Calculated properties

* cubic SF6 (Im-3m, no. 229), pressure: 8 GPa: HSE06+BSE Eb (lowest direct exciton) 4.004 eV, optical gap (lowest bright exciton) 7.450 eV, index of refraction n at a wavelength of 589 nm accounting for electron-hole attraction 1.456